{"formula": "ZrCu2Ge2", "sg": "I4/mmm", "xc": "r2SCAN", "lowest optical phonon at the zone centre (negative if imaginary) [cm⁻¹]": 76.84}
{"formula": "HfZrZn4", "sg": "F-43m", "case": "point defect Ga_Zn, 1 in 16", "xc": "HSE06", "density of states within about 0.4 eV of the Fermi level [states/eV per atom]": 0.808}